First-principles data

Formula	Space group	Case	Method	Result
Ti2Ta4W3	P-3m1	-	r2SCAN meta-GGA	⟨q_Bader⟩(Ti) 1.08 e; ⟨q_Bader⟩(Ta) 0.25 e; ⟨q_Bader⟩(W) -1.06 e
Ni2GeO4	Fd-3m	+3% uniaxial strain along [110]	r2SCAN meta-GGA	cell volume per atom 10.1 Å³/atom